Calculated properties

- Cmcm Fe3Al2Si4(001) on Fm-3m TiN(100): r²SCAN+rVV10 work of separation 2.76 J/m², shortest distance across 1.90 Å, contact potential 1.18 eV
- CoNi8 [I4/mmm, tetragonal]: r2SCAN meta-GGA site moments (Co) 2.09 μB
- Bi2Te3-type indium(III) telluride: optB88-vdW lowest optical phonon at the zone centre (negative if imaginary) -29.53 cm⁻¹
- Th2NiIr [P21/m, monoclinic]: r2SCAN meta-GGA net moment 0.00 μB per atom
- B20 manganese monosilicide: r2SCAN meta-GGA ratio of the second-greatest to the greatest of the three principal plasma energies 1, share of sunlight that a flat surface absorbs 50 %, transmittance of daylight through a film 10 nm thick 23 %, plasmonic quality −ε1/ε2 at 633 nm 0.00, reflectance at 633 nm 46 %, contrast of the reflectance between polarisations at 633 nm 0 points
- Li3Bi2ScS6 [C2/m]: r2SCAN meta-GGA electrons per atom (filled shells, Bi 6s) 2.0, band centre from the valence band top (filled shells, Bi 6s) -9.93 eV, electrons per atom (filled shells, Bi 6p) 2.1, electrons per atom (filled shells, Sc 3d) 1.6, electrons per atom (filled shells, S 3p) 4.9, band centre from the valence band top (filled shells, S 3p) -2.42 eV
- Ti4PtLi [P4/mmm], -0.8% biaxial strain in the (110) plane: r2SCAN meta-GGA lowest optical phonon at the zone centre (negative if imaginary) 114.0 cm⁻¹
- BaMgPd2Cd2 [P-3m1, trigonal]: HSE06 hybrid DFT lowest optical phonon at the zone centre (negative if imaginary) 43.69 cm⁻¹
- CaPt(BO3)2 [R-3, rhombohedral]: r2SCAN meta-GGA energy above hull 10 meV/atom, cohesive energy 5.95 eV/atom, density 5.51 g/cm³, formation energy with spin-orbit coupling -2.242 eV/atom
- Sr3Ag2Zn2 [C2/m, monoclinic]: r2SCAN meta-GGA unscreened plasma energy of free electrons 3.48 eV, least unscreened plasma energy over polarisations 2.52 eV, lowest plasmon 4.31 eV, width of clear window above plasmon 0.00 eV, plasmonic quality −ε1/ε2 at 633 nm 1.0, sunlight absorbed by an opaque piece 31 %
- Ca2Al2O5 [Ima2], (110) surface, ending in half a plane of Al over CaO: r2SCAN meta-GGA mean surface energy 1.50 J/m², empty surface states below conduction bottom 1.49 eV, mean tensile surface stress averaged over directions -0.7 N/m
- Nb2CrMo [P4/mmm, tetragonal]: HSE06 hybrid DFT density of states within about 0.2 eV of the Fermi level 0.641 states/eV per atom, mean Fermi velocity 7.069 10⁵ m/s
- Li2In4AlAs3Se4 [I-4m2, tetragonal], (001) facet: r²SCAN+rVV10 surface energy 0.50 J/m²
- PoTeSe4 [P2/m, monoclinic], [100], [010] shear strain component = +1.8%: PET-MAD-S 1.6+D3(BJ) (machine-learned potential) (remark: without LO-TO splitting) top optical phonon 223 cm⁻¹
- β-barium hexafluorozirconate, erbium substitutional on barium: r²SCAN with HSE06 band edges (remark: further charges may be stable; 4f levels left out) transition level above valence band (+1/0) 6.60 eV, transition level below conduction band (+1/0) 2.12 eV
- WFe4Pd [F-43m, cubic]: r2SCAN meta-GGA volume 12.7 Å³ per atom
- Hf2PdSi2 [Immm]: GGA-PBEsol lowest optical phonon at the zone centre (negative if imaginary) 116.6 cm⁻¹
- CsZnScSe3 [Cmcm, orthorhombic]: r²SCAN+rVV10 energy above hull 0.0 meV/atom, cohesive energy 4.02 eV/atom, density 4.83 g/cm³
- Sc2Pt2Ga3Sn [Cm, monoclinic]: r2SCAN meta-GGA bulk modulus 126 GPa
- carbon diselenide [R-3c, rhombohedral]: HSE06+D3 calculated smallest direct gap 3.395 eV
- niobium(III) oxide [C2/c, monoclinic]: PBEsol+DMFT largest lasting moment of a d shell in the paramagnet 0.069 μB, largest instantaneous moment of a d shell 1.507 μB
- ZrTaC2 [R-3m, rhombohedral], neutral tantalum vacancy, supercell size: 32 atoms: r2SCAN meta-GGA density of states within about 0.4 eV of the Fermi level 0.210 states/eV per atom
- La substituting for Co at the CoSi2(001)/Si0.5Ge0.5(001) interface, sheet concentration of 1.62×10¹⁴ atoms/cm²: HSE06 hybrid DFT (remark: another sort of site lies lower; a lone dopant may differ; an idealized interface; the same calculation in r2SCAN failed its lab check) shift of the electron barrier (doped less clean) -0.12 eV
- ZrVN [P3m1, trigonal]: MACE-MPA-0 (machine-learned potential) energy of formation -0.94 eV per atom